First-principles data

V6PdSi (Pm-3, no. 200) by PET-OMAD-S (machine-learned potential) (remark: without LO-TO splitting) => maximum zone-center phonon frequency (no LO-TO splitting) 339 1/cm
NaHgBiS4 (I-4, no. 82) by r2SCAN (remark: without LO-TO splitting) => maximum zone-center phonon frequency (no LO-TO splitting) 321 1/cm